{"formula": "C₁₆H₉NO₂S", "sg": "P1̄", "xc": "r²SCAN+rVV10", "magnitude of the S quadrupole coupling constant [MHz]": 26.8, "position of the highest-frequency peak in the sulfur NQR spectrum [MHz]": 14.2}
{"formula": "C₁₃H₉BCl₃N", "sg": "P1̄", "xc": "r²SCAN+rVV10", "convex hull distance ΔE_hull [meV per atom]": 174, "atomisation energy per atom [eV atom⁻¹]": 5.23, "crystallographic density Dx [g/cm^3]": 1.64}
{"formula": "Sr₃Fe₂TeO₉", "sg": "C2/m", "xc": "DFT-r2SCAN", "crystallographic density Dx [g/cm^3]": 5.80, "formation energy with respect to competing phases [meV per atom]": -27, "atomisation energy per atom [eV atom⁻¹]": 5.13}
{"formula": "Hf₂ZrAgN", "sg": "P4/mmm", "xc": "DFT-r2SCAN", "real part of the relative permittivity at 633 nm": 6.4, "imaginary dielectric function ε2(633 nm)": 22}
{"formula": "CBTSe", "sg": "Ama2", "case": "face: (0 1 0), atoms: as cut", "xc": "a search for surface states (r²SCAN)", "calculated part of the energy gap Eg taken up by surface states [eV]": 0.76}
{"formula": "Fm-3m MgO(100) on P-4m2 CdZnTe2(100) [zincblende (110)], fit 2", "xc": "r²SCAN+rVV10", "work of separation (WoS) [J/m2]": 0.252, "minimum atom–atom distance between film and substrate [angstrom]": 3.34, "interface dipole potential [eV]": -0.141}
{"formula": "inverse Heusler Fe₂CoAl", "case": "Ga at the Al position, substituted fraction x = 1/8", "xc": "DFT-PBEsol", "substitutional energy [eV]": 0.4}
{"formula": "P21/m HfTe3(001) on P42/mnm GeO2(110)", "xc": "r²SCAN+rVV10", "remark": "this method failed a lab check: work of separation", "work of separation (WoS) [J/m2]": 0.328}
{"formula": "Ni₂PdF₆", "sg": "P3̄1m", "xc": "r²SCAN+U", "energy separation between the spin-up and spin-down valence band maxima [eV]": 0.15, "absolute difference between majority- and minority-spin CBM energies [eV]": 2.06}
{"formula": "LaB₆(111) [Pm3̄m]/CaMg₂As₂(0001) [P3̄m1] interface", "xc": "r²SCAN+rVV10", "remark": "this method failed a lab check: work of separation", "work of separation (WoS) [J/m2]": 0.80}
{"formula": "CrPt5P", "sg": "P4/mmm", "case": "Co substituting for Cr, 1 in 4", "xc": "r²SCAN+rVV10", "remark": "doubtful: it includes the strain energy of another functional's geometry", "substitutional energy [eV]": 0.8}
{"formula": "Na₃ScSb₂S₆", "sg": "C2/m", "xc": "DFT-r2SCAN", "distance between the nearest scandium and sulfur atoms [angstrom]": 2.62, "distance between the nearest antimony and sulfur atoms [angstrom]": 2.74, "distance between the nearest sodium and sulfur atoms [angstrom]": 2.86}